{"formula": "Ba3Pd2Zn4", "sg": "C2/m", "xc": "r²SCAN", "interband ε2 (3 eV)": 7.6, "interband ε2 (5 eV)": 3.3}
{"formula": "Na3TlAt4", "sg": "Cmmm", "xc": "r2SCAN+rVV10", "electrons per atom (filled shells, Tl 6s)": 2.0, "band centre from the valence band top (filled shells, Tl 6s) [eV]": -4.15, "electrons per atom (filled shells, Tl 6p)": 1.1, "band centre from the valence band top (filled shells, Tl 6p) [eV]": -3.11, "electrons per atom (filled shells, At 6p)": 5.5, "band centre from the valence band top (filled shells, At 6p) [eV]": -1.49}
{"formula": "Pd8Ga2S", "sg": "C2/m", "xc": "r²SCAN", "absorption of a small sphere in water (400 to 700 nm) [μm²/μm³]": 16, "absorption of a small sphere in water (700 to 1350 nm) [μm²/μm³]": 5.8}
{"formula": "Ti3AlC(110) grown on ilmenite-type CaSnO3(01-12)", "xc": "r2SCAN+rVV10", "shortest distance across [Å]": 1.86, "interface dipole [eV]": 0.64}
{"formula": "La3O3(AsO4)", "sg": "C2/m", "xc": "r2SCAN shifted to the HSE06 gap", "refractive index at 589 nm (along b)": 1.87, "refractive index at 589 nm (at 53° from c)": 1.90, "refractive index at 589 nm (at 34° from a)": 1.90}
{"formula": "CrZrSe3", "sg": "R-3", "xc": "r²SCAN", "energy of formation [eV per atom]": -1.18}
{"formula": "In2SeS", "sg": "P2/m", "case": "(1 0 0) surface plane, 18.5 Å film", "xc": "r²SCAN", "remark": "doubtful", "work function [eV]": 5.39}
{"formula": "Ni2CoSi", "sg": "P4/mmm", "xc": "r²SCAN", "largest spin moment within a sphere [μB]": 1.13}